Computed values

AlPtMgLa (space group #36) was studied in DFT (r2SCAN), where its interband imaginary permittivity ε″ at 3 eV equals 12 and its interband imaginary permittivity ε″ at 5 eV equals 6.9.